DFT results

compound, space group, case, functional, remark, result
Hf2SnSiO8, P2/m, -, DFT (LDA), doubtful: it includes the strain energy of another functional's geometry, ΔE_f -3.08 eV per atom
VP3O9 (vanadium(III) metaphosphate), P212121, -, r²SCAN+U, -, nearest-neighbour bond length d(P–O) 1.48 Å; nearest-neighbour bond length d(V–O) 1.97 Å
C14H10N4S4, C2/m, -3.6% strain applied along the [001] axis, rVV10, -, N(E) within ~0.4 eV of E_F 0.177 states/eV per atom; strain energy 3.004 meV atom⁻¹; uniaxial stress σ (positive in tension) -2.712 GPa
K4NaLiB2P4, Cm, -, r²SCANh, -, energy at which optical absorption first reaches 10 per micrometre 3.125 eV; reflectivity at 589 nm 16.88 %; index of refraction at 589 nm 2.395; extinction coefficient at 589 nm 0.000; index of refraction at 193 nm 1.819; extinction coefficient at 193 nm 1.175
Ba3As14, P21/c, -, r²SCAN+rVV10, -, average Bader volume of Ba 28.5 Å3; average Bader volume of As 27.7 Å3
2D heterostructure LaOCl/BiClTe, -, -, r²SCAN+rVV10 with HSE06 band edges, this method failed a lab check: barrier for holes, valence band offset ΔE_v (positive if lower in LaOCl) 2.11 eV
SrNiSnAs, Cmcm, -, DFT-r2SCAN, -, imaginary part of the interband dielectric function at 0.5 eV 38; imaginary part of the interband dielectric function at 0.75 eV 35; imaginary part of the interband dielectric function at 1 eV 33; imaginary part of the interband dielectric function at 1.25 eV 18; imaginary part of the interband dielectric function at 1.5 eV 18; imaginary part of the interband dielectric function at 2 eV 15
P21/m ZrTe3(001) on Fm-3m Ba2MgWO6(110), -, -, r²SCAN+rVV10, -, minimum atom–atom distance between film and substrate 3.42 Å; interfacial dipole 0.0765 eV
Ca3PbSe4, Cmmm, -, r²SCAN+rVV10, -, conduction-band effective mass 0.47 m_0
wurtzite-stannite copper zinc germanium sulfide, Pmn21, -, HSE06 with spin–orbit coupling, -, intrinsic Seebeck coefficient along the a axis at 900 K -420 uV/K; intrinsic S_bb(900 K) -661 uV/K; Seebeck coefficient along c at zero doping and T = 900 K -666 uV/K
Pt2B, Pnnm, -, WC, -, N(E) within ~0.4 eV of E_F 0.313 states/eV per atom
HfS2(0001) [P-3m1]/Li2AgSb(110) [F-43m], -, -, r²SCAN+rVV10 with HSE06 band edges, -, valence band offset ΔE_v (positive if lower in Li2AgSb) -1.97 eV; conduction band offset ΔE_c (positive if lower in Li2AgSb) -0.79 eV